| Crystal | Space group | Functional | Remark | r2SCAN activation energy for H2 dissociation from the gas phase [eV] | Energy of the H2 dissociation transition state with the r2SCAN functional [eV] |
|---|---|---|---|---|---|
| C54 TiSi2(111) surface | #70 | r2SCAN meta-GGA | on (111), nearest to Ti | 0.16 | 0.07 |